HSE06 hybrid DFT gives hexagonal V<sub>2</sub>N a volume of the unit cell (9 atoms) of 90.72 Å³ and a volume per atom of 10.08 Å³.
r2SCAN+U gives the lithium manganese chromium oxide LiMnCrO<sub>4</sub> (No. 74) a unit cell volume of 275.0 Å³ and a number of atoms in the cell of 28.
r2SCAN meta-GGA gives the hafnium chromium nitride Hf<sub>2</sub>CrN (No. 166) a cell volume (hexagonal axes) of 192.7 Å³, a number of atoms in the cell of 12 and a volume per atom of 16.05 Å³.
r2SCAN+U gives the zinc manganese oxide ZnMn<sub>3</sub>O<sub>4</sub> (No. 121) a unit-cell volume (16 atoms) of 206.2 Å³ and a volume per atom of 12.89 Å³.